N-type conduction in Zn2GeTe4 in I-42m was studied in HSE06 with spin–orbit coupling, where its Seebeck coefficient at 300 K (doping 1e+18 per cm³) equals -397 μV/K, its Seebeck coefficient at 300 K (doping 1e+19 per cm³) equals -207 μV/K, its Seebeck coefficient at 300 K (doping 1e+20 per cm³) equals -80 μV/K and its Seebeck coefficient at 300 K (doping 1e+21 per cm³) equals -32 μV/K.